LaIrGa3 (I4mm) by r2SCAN → DOS within ~0.2 eV of E_F 0.554 states/eV per atom, direction-averaged Drude plasma frequency 4.894 eV, in-plane Drude plasma frequency 5.329 eV, c-axis Drude plasma frequency 3.883 eV, directionally averaged resistivity–mean free path product 12.53 10⁻¹⁶ Ω m², ab-plane ρ × λ 10.27 10⁻¹⁶ Ω m²
Pd3Zn2Al (Cmmm) by PBEsol → DOS within ~0.2 eV of E_F 0.381 states/eV per atom